Simulation summary

compound; space group; system; theory; theoretical band gap [eV]
MoPd4Ag; Pmmm, #47; -1.2% equibiaxial strain in (010); PBEsol; 0.00
ZrMoN; P4/nmm, #129; -; TM; 0.00